{"compound": "tetragonal NiPt5", "space_group": "P4/mmm, tetragonal", "method": "DFT (r2SCAN)", "E_hull [meV atom⁻¹]": 11, "cohesion energy [eV atom⁻¹]": 5.57, "DOS at the Fermi level [per eV per atom]": 1.05, "bare Sommerfeld coefficient [mJ/(mol K²)]": 14.82, "volumetric mass density [g/cm^3]": 19.6, "energy of formation including the spin-orbit interaction [eV atom⁻¹]": -0.050}